First-principles data

formula, space group, system, method, remark, result
trigonal Li2HfF6 (lithium hexafluorohafnate), No. 162, -, DFT-r2SCAN, -, calculated density 5.21 g cm⁻³; signed distance to the hull of all other phases (positive above) -15 meV/atom; atomisation energy per atom 5.36 eV atom⁻¹
trigonal nickel hafnium chloride (NiHfCl6), No. 163, -, r2SCAN+U+rVV10, -, unsigned quadrupole coupling constant (QCC) of Hf 180 MHz; highest ν_NQR(Hf) 38.5 MHz; electric field gradient V_zz at Cl -7.52 ×10²¹ V/m²; Cl-site field-gradient asymmetry parameter 0.45; unsigned quadrupole coupling constant (QCC) of Cl 14.8 MHz; highest ν_NQR(Cl) 7.67 MHz
rhombohedral lithium terbium selenide (LiTbSe2), No. 166, -, DFT-r2SCAN, -, maximum local spin moment 5.806 μ_B
monoclinic strontium nickel carbide (SrNi2C2), No. 5, -, DFT-r2SCAN, -, average volume per atom 14.2 Å3/atom
tetragonal scandium titanium phosphide (ScTiP), No. 129, -, TPSS, -, average volume per atom 16.5 Å3/atom
hexagonal indium bismuth oxide (InBiO2), No. 194, -3.6% (11-20) biaxial strain, DFT-HSE06, without LO-TO splitting, ω_max(Γ) 594 cm^-1
P63/mmc TaS2(0001) on Immm Sr2PdO3(101), -, -, r2SCAN+rVV10, this method failed a lab check: work of separation, work of separation per unit area 0.894 J/m²
triclinic NaYbP2S6, No. 2, "(100) slab, top layer Na, then S", r2SCAN+rVV10, -, outward relaxation of surface Na atoms relative to the slab center -0.26 angstrom
tetragonal strontium copper oxide (SrCu2O2), No. 141, +2% (100) biaxial strain, DFT-PBEsol, -, direction-averaged hole mass m_h (harmonic mean) 0.708 m₀; E_strained − E_unstrained 5.797 meV/atom; ⟨σ_∥⟩ (tension positive) 3.266 GPa
CoTe6O13, P-1, at 300 K, r2SCAN+U, -, median mean free path (MFP) of heat-conducting phonons 26 nm; median group speed of heat-conducting phonon modes 2.2 km s⁻¹; median lifetime of heat-carrying phonons 11 ps
hexagonal sodium niobium oxide (NaNbO2), No. 194, 600 K, DFT-r2SCAN, -, median group speed of heat-carrying modes in the direction of best heat conduction 3.3 km s⁻¹; median lifetime of heat-carrying phonons along the direction of highest thermal conductivity 3.9 ps
monoclinic cesium praseodymium samarium telluride (Cs3Pr2SmTe6), No. 12, -, r2SCAN+rVV10, 4f levels left out, E_hull 1 meV/atom; calculated density 5.36 g cm⁻³; spin-orbit-corrected formation energy per atom -1.672 eV atom⁻¹
triclinic platinum tin rhenium sulfide (Pt7Sn8ReS8), No. 1, -, r2SCANh, -, maximum atomic magnetic moment μ_max 1.47 μ_B; magnetic polarization J 0.00 T
hexagonal SbSe2, No. 194, -, r2SCAN+D3(BJ), -, average volume per atom 25.3 Å3/atom
trigonal Sr3Ga3SbSi2O14, No. 150, (20-21) slab, DFT-r2SCAN, may be polar, surface formation energy 1.42 J/m²
orthorhombic barium iridium sulfide (BaIrS2), No. 63, -, DFT-r2SCAN, -, lattice parameter along the a axis 6.669 angstrom; b 10.84 angstrom; cell parameter along the c axis 5.512 angstrom; calculated density 6.566 g cm⁻³; mean distance to the closest neighbouring atom 2.543 angstrom; mean nearest-neighbour (NN) distance of iridium for a coordination number of 4 2.340 angstrom
FrK2F3, P-3m1, -, PET-MAD-S 1.6 (machine-learned potential), -, single-crystal elastic constant C44 16.30 GPa; VRH Poisson's ratio 0.309
Ni2Te3O8, C2/c, -, DFT-r2SCAN, -, maximum atomic magnetic moment μ_max 1.63 μ_B; magnetic polarization J 0.00 T; energy by which FM order is favored over the best competing order -15 meV per magnetic atom
tetragonal ordered CsK0.5Rb0.5S, No. 115, -, DFT-HSE06, -, lattice parameter along the a axis 5.602 angstrom; cell parameter along the c axis 7.921 angstrom; calculated density 3.037 g cm⁻³; mean distance to the closest neighbouring atom 3.423 angstrom; mean nearest-neighbour (NN) distance of sulfur for a coordination number of 8 3.430 angstrom
Ti2SbP, P63/mmc, -, DFT-r2SCAN, -, phosphorus 3p occupation number per atom 3.9; occupied P 3p band centre relative to E_F -4.03 eV
monoclinic Hg2P3Cl, No. 15, "O(Cl) center, in the growth limit that most favours this defect", r2SCAN with HSE06 band edges, -, defect formation energy at mid-gap 0.98 eV
Ca3Ag4Al2, C2/m, -, DFT-r2SCAN, -, compression modulus 52 GPa
tetragonal intermetallic Ca2YIn3, No. 123, -, DFT-r2SCAN, -, average volume per atom 27.6 Å3/atom
Ba2CaAmO6, P21/c, -, DFT-r2SCAN, -, average volume per atom 16.1 Å3/atom
Ti2GaN(0001)/LuNbO4(110) contact, -, -, r2SCAN+rVV10 with HSE06 band edges, this method failed a lab check: a barrier's change between two metals on one substrate, electron Schottky barrier 0.63 eV; hole Schottky barrier 4.57 eV
tetragonal vanadium nickel germanide (VNi12Ge3), No. 123, -, DFT-r2SCAN, -, modulus of rigidity (G) 102 GPa; elastic modulus (E) 265 GPa; Poisson ratio (ν) 0.30; calculated density 9.20 g cm⁻³; hydrostatic bulk modulus 220 GPa; universal anisotropy factor A_U 0.31
La2Mo4O15, P-1, no spin, DFT-r2SCAN, -, compression modulus 55 GPa
Sc2Ni2Pd, P4/mbm, -, DFT-r2SCAN, -, average volume per atom 15.6 Å3/atom
rhombohedral beryllium cadmium zinc selenide (BeCdZn2Se4), No. 160, -, MS-PBEl, -, conduction-band effective mass 0.13 m₀
Ca2La3Sb3, P63/mcm, -, r2SCAN+rVV10, -, unsigned quadrupole coupling constant (QCC) of La 32.6 MHz; highest ν_NQR(La) 6.87 MHz; electric field gradient V_zz at Sb -8.99 ×10²¹ V/m²; Sb-site field-gradient asymmetry parameter 0.64; unsigned quadrupole coupling constant (QCC) of Sb 118 MHz; highest ν_NQR(Sb) 33.1 MHz
cubic intermetallic MnCo4In, No. 216, -, DFT-r2SCAN, -, R(450 nm) 56 %; R(550 nm) 59 %; R(633 nm) 61 %; R(650 nm) 63 %
ErNiGeSi2, Cmmm, "(131) surface, no spin", DFT-r2SCAN, -, surface formation energy 1.27 J/m²